## NdRu2P2 [I4/mmm]
r2SCAN meta-GGA results
elastic stiffness constant C11: 321 GPa
elastic stiffness constant C12: 123 GPa
elastic stiffness constant C13: 77.7 GPa
elastic stiffness constant C33: 70.8 GPa
elastic stiffness constant C44: 62.2 GPa
elastic stiffness constant C66: 153 GPa

## kesterite Cu2ZnGeS4 [I-4], V_S center, at the chemical potential limit most favorable to the defect
r²SCAN with HSE06 band edges results
remark: further charges may be stable
formation energy with the Fermi level at midgap: 1.54 eV

## Fe70Si12B18 metallic glass (at.%)
r2SCAN meta-GGA results
remark: a learned potential made the glass
dens.: 6.938 g/cm3
mean coordination number: 11.975
average bond distance: 2.468 Å
ΔEf: -0.049 eV atom⁻¹

## Mg3NiPd2 [P-3m1]
r2SCAN meta-GGA results
spin polarization ratio at the Fermi level: -12 %

## Sr4RhNbO8 [Cmmm], n-type carriers
HSE06 with spin–orbit coupling results
thermopower at 600 K for a doping level of 1e+18 cm⁻³: -561 μV/K
thermopower at 600 K for a doping level of 1e+19 cm⁻³: -363 μV/K
thermopower at 600 K for a doping level of 1e+20 cm⁻³: -167 μV/K
thermopower at 600 K for a doping level of 1e+21 cm⁻³: -45 μV/K

## ZnPtF6 [R-3], V_Zn center
r²SCAN with HSE06 band edges results
remark: further charges may be stable
300 K emission peak width (FWHM) for capture of a CBM electron by the -1 charge state: 0.59 eV

## NiCrO4·H2O [C2/c]
r²SCAN+U results
cell volume per atom: 10.5 Å^3/atom

## SrCaIn4O8 [R3m], at 600 K
r2SCAN meta-GGA results
third- to second-order force ratio F3/F2 in percent at classical thermal displacements: 26
4ph percentage of the scattering rate of heat-carrying modes: 9
coherence contribution to lattice thermal conductivity in percent: 16